Calculations on Mg3Co3(AsO4)4 (space group P21/c) with r2SCAN+U yield a net magnetic moment of 0.00 μB/formula unit.
With DFT (r2SCAN), we obtain for In2(CN2)3 (space group C2/m, no. 12) a total magnetic moment of 0.00 μB/formula unit.
With DFT (r2SCAN), we obtain for Li2Sr2Mg15 (space group R-3m, no. 166) a magnetic moment of 0.00 μB/formula unit.
With r2SCAN+D4, we obtain for zircon-type NbBO4 a total magnetic moment per formula unit of 0.00 μB.
With r2SCAN+U, we obtain for Cs2BiCrF6 (space group I4/mmm, no. 139) a net magnetic moment of 0.00 μB per formula unit.
Calculations on Cu4Mg3Ta2O10 (space group C2/m, no. 12) with DFT (r2SCAN) yield a total spin moment of 0.00 μB/formula unit.
Calculations on LiCuHfSe3 (space group Cmc21, no. 36) with DFT (PBE) yield a total magnetic moment per formula unit of 0.00 μB.
Calculations on TiAs2O5 (space group Cc, no. 9) with r2SCAN+rVV10 yield a net magnetic moment of 0.00 μB per formula unit.
With DFT (r2SCAN), we obtain for NiGa3S6 (space group P1, no. 1) a magnetic moment per formula unit of 0.00 μB.
Calculations on YPtIn2 (space group Cmcm) with DFT (r2SCAN) yield a total magnetic moment per formula unit of 0.00 μB.
With vdW-DF3-opt2, we obtain for GdAg2 (space group I4/mmm, no. 139) (remark: in its own antiferromagnetic order) a total magnetic moment per formula unit of 0.00 μB.
With DFT (PBEsol), we obtain for Cu2MnF6 (space group C2/m) (remark: other calculations of this phase find no net moment) a net moment of 3.00 μB/formula unit.